compound; space group; system; functional; result
MgI2; P3m1; 2D sheet, thickness of 4 layers; r2SCAN+D3(BJ)+SOC; cleavage energy 0.20 J m-2
Ra4Ir2O9; P-3m1; -; phonons alone in PBEsol, with the spins held in order, at 300 K; "electronic mean free path ℓ (300 K, phonon scattering only) 3.8 nm; ρph(300 K) 106.01 μΩ-cm"
Ti3VIn2; P-3m1; -; r²SCAN; E_form -0.17 eV per atom
MoSTe/InSe van der Waals heterostructure; -; -; r2SCAN+rVV10; "interlayer binding energy 14.34 meV Å⁻²; interlayer distance 3.736 Å; interlayer dipole step -0.089 eV"
Mg5AgAl; C2/c; -; r²SCAN; ρλ along the worst axis 17.0 ×10⁻¹⁶ Ω m²
MnRh3As4; Pm; -; r²SCAN; V/N 15.7 Å³/atom
Be2SnSiP4; I-4; calculated at 600 K; r²SCAN; "median mean free path of heat-carrying phonons 190 nm; median vg of heat-carrying phonons 3.6 km/s; median relaxation time of heat-carrying phonons 45 ps"
tetragonal double perovskite Cs2AgAuCl6; -; -; r2SCAN+rVV10; "√⟨u_c²⟩ of Cl at 298 K 0.170 Å; rms displacement of Cl perpendicular to c at 298 K 0.156 Å"